{"formula": "hexagonal Ca2Pt9B6", "sg": "P6/mmm", "xc": "DFT-r2SCAN", "density [g cm⁻³]": 12.38}
{"formula": "tetragonal NaPb2Sn", "sg": "P4/mmm", "xc": "DFT-PBE", "density [g cm⁻³]": 7.90, "energy relative to competing phases [meV per atom]": 5, "cohesive energy [eV atom⁻¹]": 2.64, "density of states at the Fermi level [per eV per atom]": 0.57}
{"formula": "tetragonal KNi2Ge2", "sg": "I4/mmm", "xc": "r²SCAN+rVV10", "density [g cm⁻³]": 5.11, "cohesive energy [eV atom⁻¹]": 3.93, "density of states at the Fermi level [per eV per atom]": 0.533}
{"formula": "K3NbSe4", "sg": "P-421c", "xc": "DFT-PBE", "density [g cm⁻³]": 3.20, "energy relative to competing phases [meV per atom]": 19, "cohesive energy [eV atom⁻¹]": 3.63}
{"formula": "Ca5Te3O14", "sg": "Cmce", "xc": "DFT-r2SCAN", "density [g cm⁻³]": 4.71, "energy relative to competing phases [meV per atom]": -7, "cohesive energy [eV atom⁻¹]": 4.86}
{"formula": "Fe2RuSi", "sg": "F-43m", "xc": "DFT-r2SCAN", "density [g cm⁻³]": 8.36, "cohesive energy [eV atom⁻¹]": 5.39, "density of states at the Fermi level [per eV per atom]": 0.47}
{"formula": "tetragonal BaPdAg3", "sg": "I4mm", "xc": "DFT-r2SCAN", "density [g cm⁻³]": 8.07, "energy relative to competing phases [meV per atom]": 68, "cohesive energy [eV atom⁻¹]": 3.18, "density of states at the Fermi level [per eV per atom]": 0.36}
{"formula": "Ag3SI", "sg": "Pmc21", "measured": "Ag3SI (β, Pm-3m): density 6.86 g/cm³ (single crystal, measured density)", "xc": "rev-vdW-DF2", "density [g cm⁻³]": 6.99, "energy relative to competing phases [meV per atom]": 33}